Simulation summary

We ran r2SCAN+rVV10 on K2NaInF6 (Fm-3m) and found that its unit cell volume is 610.8 Å³ and its number of atoms in the cell is 40.
We ran r2SCAN+rVV10 on C6O10N10F2 (#14) and found that its volume of the conventional unit cell (56 atoms) is 674.8 Å³.